LaV0.625Sc0.375O3 (space group P21/c), random alloy | r2SCAN+U | enthalpy of mixing 6.7 meV/atom | Ω (regular solution model) 0.143 eV per shared site | ρ 6.21 g/cm3 | excess volume relative to Vegard's law 0.2 %
tetragonal IrMn2Cr (space group #123) | r2SCAN | Fermi-level density of states 0.31 per eV per atom
P6222 NbSi2(10-11) on Fm-3m Au(111) | r2SCAN+rVV10 | work of separation W_sep 2.65 J m-2 | closest atomic contact across the interface 2.42 Å | contact potential difference -0.682 eV
rhombohedral Al9Pt3Y (space group #155) | r2SCAN | shear modulus G 82.2 GPa | Young's modulus of elasticity 203 GPa | Poisson's ratio 0.23 | ρ 6.69 g/cm3 | bulk modulus −V(∂P/∂V) 128 GPa | universal anisotropic index 0.07